First-principles data

r²SCAN+U run on rhombohedral cadmium monouranate finished: volume of the conventional unit cell (hexagonal axes) = 226.8 Å³, number of atoms in the cell = 18
r²SCAN run on tetragonal InNi5As (space group P4/mmm) finished: volume of the conventional unit cell (Z = 1) = 89.74 Å³
AM05 run on hexagonal Ru6YP4 (space group P-6m2) finished: volume of the conventional unit cell = 149.8 Å³, number of atoms in the cell = 11, volume per atom = 13.62 Å³
LAK run on Ba2ZrSnO6 (space group Fm-3m) finished: volume of the conventional unit cell (Z = 4) = 591.7 Å³
r²SCAN run on tetragonal HfRb2ClBr5 (space group I4mm) finished: volume of the conventional unit cell (Z = 2) = 603.8 Å³, volume per atom = 33.54 Å³
r²SCAN+rVV10 run on L11 CuNi finished: volume of the conventional unit cell (hexagonal axes, 6 atoms) = 64.32 Å³
r²SCAN+U run on orthorhombic NiYb2BaO5 (space group Immm) finished: volume of the conventional unit cell (Z = 2) = 238.7 Å³
SG4 run on monoclinic BiSbSe3 (space group C2/m) finished: volume of the conventional unit cell (20 atoms) = 525.4 Å³